| crystal | space group | method | ΔEf [eV atom⁻¹] |
|---|---|---|---|
| B3 In2 P5 | Imm2, no. 44 | PET-OMAD-S (machine-learned potential) | -0.09 |